Calculated properties

Na3Ca3AsSb2 (P-62m) | HSE | calculated band gap 1.75 eV
Th2MgRuTl (P2_1/m, monoclinic) | r²SCAN | calculated band gap 0.00 eV
Au5Mn2Sb (I4/mmm, tetragonal) | HSE | calculated band gap 0.00 eV
La2NSeF (C2/m, monoclinic) | HSE | calculated band gap 3.02 eV
Ag2HgSnTeSe3 (P1, triclinic) | HSE | calculated band gap 0.43 eV
Sr2Nb2O7 (Ima2, orthorhombic) | DD-r2SCANH with spin-orbit coupling | calculated band gap 4.93 eV; vs experimental value: Sr2Nb2O7 (layered perovskite, Cmc21): band gap 4.0 eV
La3Ge2 (R-3, rhombohedral) | r²SCAN | calculated band gap 0.00 eV
Sr2CoWO6 (P-1, triclinic) | r2SCAN+U | calculated band gap 2.53 eV